First-principles data

Formula & Space group & Method & Remark & Net moment [μB/formula unit] \\
\hline
SrMnWO$_6$ & P6$_3$22, no. 182 & r2SCAN+U & the magnetic order is undecided & 0.00 \\
Fe$_3$Li & Pm$\bar{3}$m, no. 221 & WC & another spin order may be lower & 5.63 \\
Na$_2$Mg$_2$Br$_3$Cl$_3$ & R3, no. 146 & DFT-r2SCAN & - & 0.00 \\
CoNi$_2$WO$_6$ & R3, no. 146 & AM05+U & - & 3.0 \\
P$_2$NH$_3$I$_4$ & P1, no. 1 & r2SCAN+D4 & - & 0.00 \\
Cs$_2$RuBr$_5$Cl & I4mm, no. 107 & DFT (LDA) & other calculations of this phase find no net moment & 2.00 \\
TaVO$_4$ & P$\bar{4}$2$_1$m, no. 113 & DFT-PBE & other calculations of this phase find no net moment & 2.00 \\
CrReMn$_2$H$_2$ & C2/m, no. 12 & DFT-PBE & - & 0.00 \\